First-principles data

[PBE0] baddeleyite-type hafnium oxide, magnesium–nitrogen complex (MgHf–NO) (remark: the host may rearrange around Mg_Hf–N_O(+5); Mg_Hf–N_O(+5) may not be converged; the host may rearrange around Mg_Hf(+1)): binding energy (positive if they attract) (Mg_Hf(+1) + N_O(+4) → Mg_Hf–N_O(+5)) = 1.92 eV